Simulation summary

Compound, Symmetry, Method, Result
Ba2Pt2In, #15, MACE-MPA-0 (machine-learned potential), unit-cell volume 574.2 Å³; number of atoms in the cell 20; volume per atom 28.71 Å³
TaWCo6, #187, r²SCAN, unit cell volume (Z = 1) 93.92 Å³
LiBe(SO4)F, #9, r²SCAN, volume of the unit cell (32 atoms) 377.3 Å³
VIr4Ni3, #139, HSEsol, unit cell volume (16 atoms) 196.0 Å³
TaTi2Mo3Al2, #5, HSE, unit cell volume (Z = 2) 251.9 Å³
MnCo6B3, #186, r²SCAN, cell volume V (20 atoms) 184.2 Å³; volume per atom 9.210 Å³
Zr4CuAl, #97, r²SCAN, unit cell volume (12 atoms) 239.2 Å³
Cs4Pb3GeBr12, Im-3m, LAK, conventional cell volume 1632 Å³; number of formula units Z 2
Ti7Cu3Al4, #99, GGA-PBE, volume of the unit cell 216.0 Å³; number of atoms in the cell 14
InAl7N5AsP2, #6, r2SCAN+D3(BJ)+SOC, volume of the unit cell (Z = 1) 229.3 Å³; volume per atom 14.33 Å³
indium oxide, #12, MACE-MPA-0 (machine-learned potential), unit cell volume 291.9 Å³; number of atoms in the cell 20; volume per atom 14.59 Å³
ScTaO3S, #2, r2SCAN+rVV10, volume of the unit cell (Z = 2) 162.1 Å³